InB2N3 (space group P63/m), at a pressure of 1 GPa
functional: r²SCAN+rVV10
hole mass (harmonic mean over directions): 1.598 m_e

SrIn4 (space group Cmcm)
functional: r²SCAN
field gradient Vzz (Sr): 1.16 ×10²¹ V/m²
field gradient's asymmetry (Sr): 0.10
quadrupole coupling size (Sr): 8.54 MHz
highest NQR line (Sr): 1.42 MHz

Rh2SnBi (space group Pmc21)
functional: r²SCAN
states at the Fermi level per eV per atom of its element (Rh 4d): 0.22
states at the Fermi level per eV per atom of its element (Sn 5s): 0.025
states at the Fermi level per eV per atom of its element (Sn 5p): 0.14
states at the Fermi level per eV per atom of its element (Bi 6s): 0.026
states at the Fermi level per eV per atom of its element (Bi 6p): 0.16

C6H6BrNO2 (space group P21/c)
functional: HSE
computed least direct gap: 3.33 eV
computed band gap with spin-orbit coupling: 3.24 eV